Simulation summary

Task: estimate the DFT-LDA result for a 2D form of 2H-WS2 [P63/mmc, No. 194] (1 layer).
Answer: cleavage energy 0.30 J m⁻²

Q: What does rev-vdW-DF2 give for a sheet of WTeSe [C2/m] (2 layers)?
A: The cleavage energy is 0.35 J m⁻².